[r2SCAN] Na3Nb(O2)4 (I-42m): magnetic moment = 0.00 μB/formula unit
[r2SCAN] Bi6NpO12 (R-3) (remark: the magnetic order is undecided): magnetic moment = 1.00 μB/formula unit
[r2SCAN] K2ReCl2F4 (Pnma): magnetic moment = 0.00 μB/formula unit
[PBE] Mn2RhPd (Fm-3m): magnetic moment = 0.00 μB/formula unit
[r2SCAN] La4Ni2InB6 (R-3m): magnetic moment = 0.00 μB/formula unit
[N12-SX] BaYCrNiO5 (P4mm) (remark: another spin order may be lower): magnetic moment = 3.00 μB/formula unit
[r2SCAN] Li8Ti4O11 (P1): magnetic moment = 0.00 μB/formula unit
[HSE06] MgIn2Te4 (magnesium indium telluride) (I-4): magnetic moment = 0.00 μB/formula unit
[r2SCAN+U+rVV10] KAg2MnBr6 (P1): magnetic moment = 0.00 μB/formula unit
[LDA] Fe2PdPtTe8 (C2/m) (remark: another spin order may be lower): magnetic moment = 1.06 μB/formula unit
[r2SCAN] K4P2O7 (tetrapotassium diphosphate) (P63/mmc): magnetic moment = 0.00 μB/formula unit
[r2SCAN+U] BaNi2F6 (Fm-3m): magnetic moment = 0.00 μB/formula unit